At the r2SCAN with HSE06 band edges level, an O vacancy defect in orthorhombic CaGe2O5 (crystallographic site 4f, (x, y, z) = (0, 0.5, 0.29)) (remark: further charges may be stable) shows a charge-state transition level (0/+2) referenced to the VBM of 3.58 eV and a charge-state transition level (0/+2) under the CBM of 1.30 eV.
At the HSE06 level, Li on Sn's site in SnTe (space group Pnma) shows a charge-state transition level (-1/0) referenced to the VBM of 0.00 eV and a charge-state transition level (-1/0) under the CBM of 0.47 eV.